1. cobalt platinum germanide CoPtGe2 in P21/m, No. 11: DFT-r2SCAN unscreened plasma energy of the conduction electrons 3.58 eV, smallest principal Drude plasma energy ħω_p 2.34 eV, energy of the lowest plasmon mode 19.50 eV, solar absorptance α_s (opaque) 49 %, visible light transmittance of a 10 nm film 22 %, energy width ΔE of the hyperbolic window 0.00 eV
2. gold tin antimonide AuSn5Sb4 in I4/mmm, No. 139, (1 0 0) surface, 6.4 Å thick film: HISS (remark: doubtful) work function φ 4.61 eV
3. BaGa2TeO6 in C2/c, No. 15: DFT-r2SCAN occupation n_5s per Te atom 1.4, centroid of the occupied Te 5s PDOS (E_VBM = 0) -8.24 eV, occupation n_5p per Te atom 1.8, centroid of the occupied Te 5p PDOS (E_VBM = 0) -4.58 eV, occupation n_2p per O atom 5.1, centroid of the occupied O 2p PDOS (E_VBM = 0) -2.57 eV
4. nickel rhodium fluoride NiRhF6 in P-31c, No. 163: DFT-HSE06 total magnetic moment per atom 0.38 μB/atom